- triclinic C₁₁H₁₂ClNO₄ (P1̄, triclinic): r²SCAN+rVV10 enthalpy of formation -0.43 eV atom⁻¹
- cubic Fe₂Cu₃CaSb₂O₁₂ (Pn3̄, cubic): r²SCAN+U enthalpy of formation -1.64 eV atom⁻¹
- monoclinic MoGa₂O₆ (P2₁/c, monoclinic): r²SCAN+rVV10 enthalpy of formation -2.12 eV atom⁻¹
- monoclinic FeSrO₂Cl (C2/m, monoclinic): r²SCAN+U enthalpy of formation -2.37 eV atom⁻¹
- rhombohedral InCrBi₂O₆ (R3, rhombohedral): DFT (PBEsol) enthalpy of formation -1.50 eV atom⁻¹
- Ba3MgTe2S3 (P21): r²SCAN+rVV10 enthalpy of formation -1.80 eV atom⁻¹
- tetragonal Ag₄Ni₄Ge (I4/mmm, tetragonal): BLYP (remark: doubtful: it includes the strain energy of another functional's geometry) enthalpy of formation 0.32 eV atom⁻¹
- Ba3Pd2Ga4 (P-6m2): DFT (r2SCAN) enthalpy of formation -0.58 eV atom⁻¹
- Ag5PdAl9 (R3): r²SCAN+SOC (remark: doubtful: it includes the strain energy of another functional's geometry) enthalpy of formation -0.11 eV atom⁻¹
- triclinic PtTeCl₂ (P1̄, triclinic): vdW-DF2 enthalpy of formation -0.63 eV atom⁻¹
- trigonal FeAl₃Ba₂O₈ (P3, trigonal): OFR2 enthalpy of formation -2.77 eV atom⁻¹
- orthorhombic ZnMg₃Se₂S₂ (Cmm2, orthorhombic), 1/1 superlattice: vdW-DF2 enthalpy of formation -1.41 eV atom⁻¹
- Hf2Ti3C4 (C2/m): DFT (r2SCAN) enthalpy of formation -0.97 eV atom⁻¹
- rhombohedral In₂Ag₄CaSr (R3̄m, rhombohedral): DFT (r2SCAN) enthalpy of formation -0.29 eV atom⁻¹
- monoclinic NiCoMoSi₃ (Pm, monoclinic): DFT (PBEsol) enthalpy of formation -0.37 eV atom⁻¹
- Cr4ZrSe8 (P-3m1): DFT (PBEsol) enthalpy of formation -0.65 eV atom⁻¹
- tetragonal CuPdSrAsSb (P4/nmm, tetragonal): optB88-vdW enthalpy of formation -0.64 eV atom⁻¹
- tetragonal AlNdGe (I4₁md, tetragonal): B3LYP enthalpy of formation -0.76 eV atom⁻¹
- tetragonal Ti₂SrRaO₆ (P4/mmm, tetragonal): r²SCANh enthalpy of formation -3.38 eV atom⁻¹
- Mn7O12 (Im-3): r²SCAN+U enthalpy of formation -1.89 eV atom⁻¹
- hexagonal SnGa₃In₃ (P6₃/m, hexagonal): DFT (r2SCAN) enthalpy of formation 0.14 eV atom⁻¹
- Ti5AlC2 (P-6m2): DFT (r2SCAN) enthalpy of formation -0.69 eV atom⁻¹
- ZrReP (Pnma): DFT (r2SCAN) enthalpy of formation -0.91 eV atom⁻¹
- trigonal ZnHg₂MgTe₄ (P3m1, trigonal): DFT (r2SCAN) enthalpy of formation -0.48 eV atom⁻¹
- RbK3Sn2I12 (P1): DFT (PBEsol) enthalpy of formation -1.06 eV atom⁻¹
- orthorhombic CGe₂Si₅ (Pmm2, orthorhombic): SCAN+rVV10 enthalpy of formation 0.22 eV atom⁻¹
- tetragonal Zn₄Pd₁₅Sb (P4/mmm, tetragonal): DFT (r2SCAN) enthalpy of formation -0.33 eV atom⁻¹
- monoclinic PdRhB (C2/m, monoclinic): DFT (r2SCAN) enthalpy of formation -0.25 eV atom⁻¹
- triclinic CoBiYS₅ (P1, triclinic): r²SCAN+rVV10 enthalpy of formation -0.90 eV atom⁻¹
- tetragonal TcRbO₂F₄ (P4̄2₁m, tetragonal): r²SCAN+rVV10 enthalpy of formation -2.24 eV atom⁻¹
- orthorhombic AlZnBa₂F₉ (Pnma, orthorhombic): DFT (r2SCAN) enthalpy of formation -3.77 eV atom⁻¹
- orthorhombic CuCo₂Mg₃ (Cmmm, orthorhombic): r²SCAN+rVV10 enthalpy of formation 0.25 eV atom⁻¹